DFT results

Q: What does DFT-HSE06 give for monoclinic Ag₂ZnSiO₄ in Pc (+3% (001) biaxial strain)?
A: The lowest zone-center optical phonon frequency (negative if imaginary) is 44.07 cm-1.